DFT results

compound, symmetry, case, functional, remark, result, measured
SrCa2Ga2, I4/mmm, "Ta substituting for Sr, 1 in 5", SOGGA, -, D(E) averaged from about 0.4 eV below to about 0.4 eV above E_F 0.771 states/eV per atom, -
orthorhombic Hf1 Mo1 O16 Zr6, "I222, No. 23", -, SevenNet-l3i5 (machine-learned potential), -, highest phonon frequency at q = 0 for the cell used in the calculation 758.8 1/cm; ΔE_mix vs. C222 HfZr3O8 and C222 MoZr3O8 -1.214 meV/atom, -
monoclinic Cr1 Mg2 Mn3 S8, "C2/m, No. 12", -, r2SCAN, -, E_form -1.1 eV per atom, -
monoclinic Hf1 Pt1 S2 Te4 Zr1, "Cm, No. 8", -, HSE06, -, theoretical band gap 0.0 eV, -
cubic Al1 Cr6 Si1, "Pm-3, No. 200", -, r2SCAN, -, position of the reflectivity dip 580 nm; reflectivity at the dip 53 %, -
tetragonal Hg1 Mn3, "P-4m2, No. 115", "double counting: fixed, kelvin: 600", PBEsol+DMFT at 600 K with a fixed double counting, -, "proportion of states on the magnetic ions at the poorer edge of the DMFT band gap, defined as 0 if the gap is absent or set by a broad band 0.00 %; mean long-time local moment on manganese in dynamical mean-field theory 3.70 μB", -
orthorhombic Cu1 La1 O1 S1, "Cmme, No. 67", -, PBEsol, without LO-TO splitting, highest-frequency Γ mode without LO–TO splitting 468 1/cm, -
tetragonal perovskite SrZrO3, -, 3 GPa, PBEsol, -, theoretical minimum vertical band gap 3.760 eV, -
rhombohedral C5 Si5 Sn2 Ti2, "R3m, No. 160", -, MACE-MPA-0 (machine-learned potential), without LO-TO splitting, highest-frequency Γ mode without LO–TO splitting 741 1/cm, -
monoclinic Ga2 Se1 Te2, "Cc, No. 9", -, r2SCAN and r2SCAN+rVV10, -, highest polar LO phonon frequency 251 1/cm, -
Ge3Si4C3, Cm, "neutral Ge vacancy (next to 4 Si), 30-atom cell, from the pure elements", PBEsol, doubtful: two programs disagree under PBEsol, E_f -0.4 eV, -
tetragonal Eu1 Ge1 Ru1, "P4/nmm, No. 129", -, r2SCAN, -, small-sphere absorption in water over the 400–700 nm range 17 μm²/μm³; small-sphere absorption in water over the 700–1350 nm range 5.0 μm²/μm³, -
MnAl2O4 spinel, Fd-3m, -, HSEsol, -, cell parameter a 8.138 Å, "a = 8.258 Å (galaxite, spinel, 298 K, X-ray diffraction)"
rhombohedral Cs1 Te2 Tm1, "R-3m, No. 166", -, LDA+U, -, D(E) averaged from about 0.2 eV below to about 0.2 eV above E_F 1.422 states/eV per atom; average Fermi velocity 1.510 10⁵ m/s; DOS spin polarization near E_F -52.06 %; highest spin magnetic moment among all atomic sites 1.296 μB, -
tetragonal Si1 Ti1 V1, "P4/nmm, No. 129", -, LDA, -, D(E) averaged from about 0.2 eV below to about 0.2 eV above E_F 0.574 states/eV per atom, -
tetragonal Ge1 La1 Ru2 Si1, "I4mm, No. 107", -, vdW-DF3-opt2, -, V/N 18 Å³/atom, -